Computed values

According to GGA-PBE, CsEuInTe3 (Cmcm) has a density of 5.02 g cm⁻³, a decomposition energy (negative if stable) of 24 meV atom⁻¹, a cohesion energy of 3.08 eV/atom and an electronic density of states at the Fermi level N(EF) of 0.70 per eV per atom.
At the GGA-PBE level, tetragonal CoGeAsO6 (P42nm) (spin-paired calculation) shows a density of 5.93 g cm⁻³ and a cohesion energy of 4.61 eV/atom.
At the GGA-PBEsol level, cubic SbB3N4 (P-43m) shows a density of 5.231 g cm⁻³, a mean nearest-neighbor separation of 1.728 Å, an a-axis lattice constant of 4.056 Å and a mean Sb-site bond distance (CN = 4) of 2.029 Å.
At the r2SCAN+rVV10 level, orthorhombic Cs2S3 (cesium sulfide) (Cmc21) shows a density of 3.60 g cm⁻³, a decomposition energy (negative if stable) of -38 meV atom⁻¹ and a cohesion energy of 3.18 eV/atom. Experimentally, Cs2S3 (Cmc21) has a density of 3.47 g/cm³.
According to r²SCAN, cubic ScRhSb (scandium rhodium antimonide) (F-43m) has a density of 7.21 g cm⁻³, a decomposition energy (negative if stable) of -99 meV atom⁻¹, a cohesion energy of 5.05 eV/atom and an electronic density of states at the Fermi level N(EF) of 0.86 per eV per atom.
According to r²SCAN, monoclinic LiGeTaO5 (Cc) has a density of 6.85 g cm⁻³, a decomposition energy (negative if stable) of 85 meV atom⁻¹ and a cohesion energy of 5.89 eV/atom.
At the r²SCAN level, tetragonal Rb2Cu2TiS4 (rubidium copper titanium sulfide) (P42/mcm) shows a density of 3.79 g cm⁻³, a decomposition energy (negative if stable) of -79 meV atom⁻¹ and a cohesion energy of 4.11 eV/atom.
At the r²SCAN level, Ca2YPd (Pnma) shows a density of 3.76 g cm⁻³, a cohesion energy of 3.48 eV/atom and an electronic density of states at the Fermi level N(EF) of 0.817 per eV per atom.
At the r²SCAN level, cubic V2Cu3Ga8 intermetallic (I-43d) shows a density of 7.06 g cm⁻³, a decomposition energy (negative if stable) of -25 meV atom⁻¹, a cohesion energy of 3.59 eV/atom and an electronic density of states at the Fermi level N(EF) of 0.22 per eV per atom.
According to r²SCAN, rhombohedral La3Ru2CuI (lanthanum ruthenium copper iodide) (R3m) has a density of 7.15 g cm⁻³, a decomposition energy (negative if stable) of 71 meV atom⁻¹, a cohesion energy of 4.74 eV/atom and an electronic density of states at the Fermi level N(EF) of 0.60 per eV per atom.
At the r²SCAN level, monoclinic Cs2PbSn intermetallic (C2/c) shows a density of 4.88 g cm⁻³ and a decomposition energy (negative if stable) of 11 meV atom⁻¹.
According to r2SCAN+rVV10, Ti2Te2S (R-3m) has a density of 5.76 g cm⁻³, a decomposition energy (negative if stable) of 36 meV atom⁻¹, a cohesion energy of 4.72 eV/atom and an electronic density of states at the Fermi level N(EF) of 0.28 per eV per atom.
According to GGA-PBEsol, SbSe2 (P-3m1) has a density of 6.20 g cm⁻³ and an electronic density of states at the Fermi level N(EF) of 0.62 per eV per atom.
At the GGA-PBEsol level, cubic CeNH (F-43m) shows a density of 6.62 g cm⁻³.
At the r²SCAN level, rhombohedral ScTa3N6 (scandium tantalum nitride) (R-3) shows a density of 9.51 g cm⁻³, a decomposition energy (negative if stable) of 55 meV atom⁻¹ and a cohesion energy of 7.06 eV/atom.
At the r²SCAN level, hexagonal V2Co3Si (vanadium cobalt silicide) (P63/mmc) shows a density of 7.33 g cm⁻³, a decomposition energy (negative if stable) of 71 meV atom⁻¹, a cohesion energy of 4.99 eV/atom and an electronic density of states at the Fermi level N(EF) of 0.86 per eV per atom.
According to r²SCAN, tetragonal CoAlSi2 (cobalt aluminum silicide) (I-4m2) has a density of 4.15 g cm⁻³, a cohesion energy of 4.66 eV/atom and an electronic density of states at the Fermi level N(EF) of 0.42 per eV per atom.
At the r2SCAN+D4 level, AlH2Cl (C2/m) shows a density of 1.28 g cm⁻³ and a decomposition energy (negative if stable) of 170 meV atom⁻¹.
According to GGA-PBE, Li2Rh3B2 (Pbam) has a density of 7.31 g cm⁻³, a decomposition energy (negative if stable) of -100 meV atom⁻¹, a cohesion energy of 5.20 eV/atom and an electronic density of states at the Fermi level N(EF) of 0.17 per eV per atom.
According to r2SCAN+U, monoclinic LaCrMoO6 (lanthanum chromium molybdenum oxide) (C2/m) has a density of 5.54 g cm⁻³ and a decomposition energy (negative if stable) of 34 meV atom⁻¹.
According to r2SCAN+U, cubic AlVO4 (aluminum vanadium oxide) (F-43m) (spin-paired calculation) has a density of 1.88 g cm⁻³.
According to r2SCAN+rVV10, CsCo3Te3 (P63/m) has a density of 6.19 g cm⁻³ and a cohesion energy of 3.63 eV/atom.
According to r²SCAN, YPdGa (Pnma) has a density of 7.49 g cm⁻³, a cohesion energy of 4.63 eV/atom and an electronic density of states at the Fermi level N(EF) of 0.56 per eV per atom.
At the PBE+D3 level, rhombohedral Bi2Te3 (bismuth telluride) (R-3m) shows a density of 7.89 g cm⁻³. In the lab, Bi2Te3 (R-3m) shows a density of 7.82 g/cm³ (tetradymite, single crystal, 293 K).
According to r²SCAN, hexagonal TiFeBe4 intermetallic (P-6m2) (spin-paired calculation) has a density of 3.88 g cm⁻³, a cohesion energy of 4.20 eV/atom and an electronic density of states at the Fermi level N(EF) of 0.33 per eV per atom.
According to GGA-PBEsol, monoclinic Rb2NbVO6 (rubidium niobium vanadium oxide) (P21/m) has a density of 4.04 g cm⁻³.
According to r²SCAN, hexagonal ScTaN2 (scandium tantalum nitride) (P63/mmc) has a density of 9.83 g cm⁻³, a decomposition energy (negative if stable) of -77 meV atom⁻¹, a cohesion energy of 7.26 eV/atom and an electronic density of states at the Fermi level N(EF) of 0.01 per eV per atom.
According to r²SCAN, trigonal SrZn2As2 (strontium zinc arsenide) (P-3m1) has a density of 5.47 g cm⁻³, a decomposition energy (negative if stable) of -91 meV atom⁻¹ and a cohesion energy of 2.91 eV/atom.
According to r2SCAN+rVV10, tetragonal Te5O4F22 (I4/mmm) has a density of 3.11 g cm⁻³, a decomposition energy (negative if stable) of 42 meV atom⁻¹ and a cohesion energy of 3.38 eV/atom.
According to r2SCAN+rVV10, monoclinic GdBrCl2 (P21/m) has a density of 5.05 g cm⁻³, a decomposition energy (negative if stable) of 5 meV atom⁻¹ and a cohesion energy of 4.59 eV/atom.
According to r2SCAN+rVV10, B2 VFe has a density of 7.12 g cm⁻³, a decomposition energy (negative if stable) of 56 meV atom⁻¹, a cohesion energy of 4.98 eV/atom and an electronic density of states at the Fermi level N(EF) of 0.80 per eV per atom.
According to r²SCAN, Cu2CdO4 (I41/amd) has a density of 5.88 g cm⁻³, a decomposition energy (negative if stable) of 76 meV atom⁻¹ and a cohesion energy of 3.68 eV/atom.